Computed values

According to HSE06+D3, AuS (C2/m) has a minimum distance from Au to its nearest neighbors of 2.292 angstrom and a longest center-to-vertex distance in the Au coordination polyhedron of 2.353 angstrom.